1. Sr₂LaCu₂GaO₇ (space group Ima2, No. 46): r2SCAN formation enthalpy -2.34 eV atom⁻¹
2. Mg5RhAg (space group P4/mmm): r2SCAN formation enthalpy -0.20 eV atom⁻¹
3. Ni0.5Cu0.5Nb2O6 (space group Pbcn), random alloy: r2SCAN+U formation enthalpy -2.58 eV atom⁻¹
4. tantalum ruthenium arsenide (TaRuAs) (space group P6̄m2, No. 187): r2SCAN formation enthalpy -0.39 eV atom⁻¹
5. rubidium neptunium fluoride (RbNp₂F₁₁) (space group Ibam, No. 72): r2SCAN+U formation enthalpy -3.47 eV atom⁻¹
6. titanium tungsten aluminum carbide (TiWAlC) (space group P3̄m1, No. 164): PET-OMat-S (machine-learned potential) formation enthalpy -0.41 eV atom⁻¹
7. ordered Mg₀.₅Cd₀.₅RhN (space group P4/mmm, No. 123): r2SCAN formation enthalpy 0.03 eV atom⁻¹
8. potassium lanthanum tin selenide (KLaSnSe₄) (space group P2₁, No. 4): r2SCAN+rVV10 formation enthalpy -1.39 eV atom⁻¹
9. iron aluminum hydride (FeAlH₃) (space group Cmcm, No. 63): r2SCAN+rVV10 formation enthalpy -0.04 eV atom⁻¹
10. [BO₂(OH)](HNO₃)₁₅(XeF₂)₁₆ (space group Cm, No. 8): r2SCAN+D4 formation enthalpy -0.57 eV atom⁻¹
11. aluminum monoxycarbide (space group Pna2₁, No. 33): r2SCAN+rVV10 formation enthalpy -1.45 eV atom⁻¹
12. Y₆C₃OS₂ (space group C2/m, No. 12): r2SCAN formation enthalpy -1.61 eV atom⁻¹
13. ytterbium manganese silicide (YbMnSi) (space group Pnma, No. 62): r2SCAN formation enthalpy -0.57 eV atom⁻¹
14. Li₂IrTeSe₅ (space group Cmmm, No. 65): r2SCAN formation enthalpy -0.39 eV atom⁻¹
15. CsAuBr₂I (space group I4/mmm, No. 139): PBEsol+D3(BJ) formation enthalpy -1.09 eV atom⁻¹
16. SrPtGe3 (space group I4mm): HSE06 (remark: doubtful: it includes the strain energy of another functional's geometry) formation enthalpy -0.66 eV atom⁻¹